{"compound": "bismuth orthogermanate", "space_group": "#220", "method": "r2SCAN+D3(BJ)-ATM", "enthalpy of formation [eV atom⁻¹]": -1.6}
{"compound": "In3AlPNSb2", "space_group": "#6", "method": "hybrid DFT (HSE06)", "enthalpy of formation [eV atom⁻¹]": -0.1}